Calculated properties

| Formula | Space group | Theory | Result |
|---|---|---|---|
| Lu2MnNi3Ge4 | C222 | SevenNet-0 (machine-learned potential) | volume of the conventional unit cell 318.1 Å³; number of atoms in the cell 20 |
| EuZn2Ge2 | P4/nmm | CHGNet 0.3.0 (machine-learned potential) | volume of the conventional unit cell 200.5 Å³; number of formula units Z 2 |